| Crystal | Symmetry | Theory | Result |
|---|---|---|---|
| K2LaYTe4 | C2/m | PBE | unit cell volume 608.5 Å³; number of atoms in the cell 16; volume per atom 38.03 Å³ |
| Cl5FRb3Rh | Cm, #8 | r2SCAN | unit cell volume 647.5 Å³; number of formula units Z 2 |
| BiKTe2 | R-3m, #166 | r²SCAN+rVV10 | unit cell volume (hexagonal axes) 436.3 Å³; number of atoms in the cell 12 |
| KMnRbSSe2 | C2/m, #12 | r²SCAN+rVV10 | unit cell volume 711.4 Å³; number of atoms in the cell 24; volume per atom 29.64 Å³ |
| GdIr3Pt2 | P6/mmm, #191 | TM | unit cell volume (6 atoms) 103.8 Å³ |
| AgKO | P4/nmm, #129 | PBEsol | unit cell volume 100.9 Å³; number of atoms in the cell 6; volume per atom 16.81 Å³ |
| AgNiTi2 | Fm-3m, #225 | PET-OMat-S (machine-learned potential) | unit cell volume 249.4 Å³; number of atoms in the cell 16 |
| ZrGe2SiO8 | Cmmm | LDA | unit cell volume (24 atoms) 229.8 Å³ |
| CdPdTiZn | Pmm2, #25 | PET-MAD-S 1.6 (machine-learned potential) | unit cell volume 65.46 Å³; number of atoms in the cell 4 |
| Y2Fe2Si2B | C2/m | r2SCAN | unit cell volume 224.1 Å³; number of formula units Z 2 |
| Zr2Si (dizirconium silicide) | I4/mcm, #140 | r2SCAN | unit cell volume 232.8 Å³; number of atoms in the cell 12 |
| Co4NiSi4V3 | Pm, #6 | PBEsol | unit cell volume (12 atoms) 138.4 Å³ |